{"formula": "tetragonal MnAgSb (manganese silver antimonide)", "sg": "P4/nmm, #129", "xc": "DFT-r2SCAN", "conventional cell volume (6 atoms) [Å³]": 137.0}
{"formula": "tetragonal Mg4AsI5", "sg": "I4/mmm, #139", "xc": "PBE+D3(BJ)", "cell volume V (Z = 2) [Å³]": 653.2}
{"formula": "tetragonal Cu-Ag-Pd compound Cu3AgPd5", "sg": "I-4m2, #119", "xc": "DFT-r2SCAN", "unit cell volume (Z = 2) [Å³]": 290.3}
{"formula": "δ-TaN", "xc": "DFT-r2SCAN", "unit cell volume [Å³]": 84.96, "number of formula units Z": 4}
{"formula": "triclinic RbAsCl3F", "sg": "P1, #1", "xc": "DFT-HSE06", "unit-cell volume [Å³]": 193.1, "number of atoms in the cell": 6, "volume per atom [Å³]": 32.19}
{"formula": "monoclinic Sr5Te3SSe", "sg": "Cm, #8", "xc": "DFT-r2SCAN", "cell volume V [Å³]": 683.6, "number of formula units Z": 2}
{"formula": "C15 ScIr2", "xc": "MACE-MPA-0 (a learned potential that was trained on PBE), at its own relaxed structure and not DFT's", "unit cell volume (24 atoms) [Å³]": 402.2, "volume per atom [Å³]": 16.76}
{"formula": "hexagonal AlN (aluminum nitride)", "sg": "P-6m2, #187", "xc": "rev-vdW-DF2", "unit cell volume (4 atoms) [Å³]": 47.53}
{"formula": "Na3Ca2Ru2Si2", "sg": "I4/mmm", "xc": "DFT-r2SCAN", "conventional cell volume (Z = 2) [Å³]": 470.7}
{"formula": "hexagonal Sc-Au-Ga compound ScAuGa", "sg": "P-6m2, #187", "xc": "DFT (LDA)", "volume of the unit cell (3 atoms) [Å³]": 51.52, "volume per atom [Å³]": 17.17}
{"formula": "hexagonal TaVN2 (tantalum vanadium nitride)", "sg": "P-6, #174", "xc": "DFT-PBEsol", "unit cell volume [Å³]": 124.0, "number of formula units Z": 3, "volume per atom [Å³]": 10.33}
{"formula": "rhombohedral Sr3CaPtO6 (strontium calcium platinum oxide)", "sg": "R-3c, #167", "xc": "DFT-r2SCAN", "volume of the conventional unit cell (hexagonal axes) [Å³]": 943.8, "number of atoms in the cell": 66}
{"formula": "orthorhombic Pt-Pd-Ag compound PtPdAg4", "sg": "Pmmm, #47", "xc": "EAM (force field)", "cell volume (Z = 1) [Å³]": 94.94}
{"formula": "monoclinic Hg3Zn2S5 (mercury zinc sulfide)", "sg": "Cm, #8", "xc": "PET-OMat-S (machine-learned potential)", "cell volume [Å³]": 479.9, "number of formula units Z": 2}
{"formula": "orthorhombic La-Co compound La3Co", "sg": "Pnma, #62", "xc": "DFT-PBEsol", "cell volume V (16 atoms) [Å³]": 440.6}
{"formula": "tetragonal Co-Cu-In compound CoCu2In", "sg": "P4mm, #99", "xc": "PET-OMat-S (machine-learned potential)", "volume of the conventional unit cell (Z = 1) [Å³]": 55.08, "volume per atom [Å³]": 13.77}
{"formula": "hexagonal MgCd2Se3 (magnesium cadmium selenide)", "sg": "P63mc, #186", "xc": "DFT-PBEsol", "unit cell volume [Å³]": 330.7, "number of formula units Z": 2}
{"formula": "tetragonal Y-Mg-Al compound Y2MgAl", "sg": "P4/mmm, #123", "xc": "DFT-r2SCAN", "volume of the unit cell [Å³]": 100.7, "number of formula units Z": 1, "volume per atom [Å³]": 25.17}
{"formula": "monoclinic InPS", "sg": "P21/m, #11", "xc": "DFT (LDA)", "conventional cell volume [Å³]": 116.2, "number of formula units Z": 2, "volume per atom [Å³]": 19.36}
{"formula": "trigonal Co-Pd compound Co7Pd2", "sg": "P-31m, #162", "xc": "DFT-PBEsol", "unit cell volume (Z = 1) [Å³]": 103.5}
{"formula": "orthorhombic Ni4Pt2Si3 (nickel platinum silicide)", "sg": "Amm2, #38", "xc": "DFT-r2SCAN", "conventional cell volume [Å³]": 224.7, "number of formula units Z": 2}
{"formula": "triclinic MgAs4O8", "sg": "P-1, #2", "xc": "rev-vdW-DF2", "unit cell volume [Å³]": 177.8, "number of atoms in the cell": 13, "volume per atom [Å³]": 13.68}
{"formula": "orthorhombic CNCl", "sg": "Pmmn, #59", "xc": "r²SCAN+D4", "unit-cell volume (6 atoms) [Å³]": 118.7}
{"formula": "NaAlS2", "sg": "R3m", "xc": "DFT-r2SCAN", "unit cell volume (hexagonal axes) [Å³]": 234.2, "number of atoms in the cell": 12}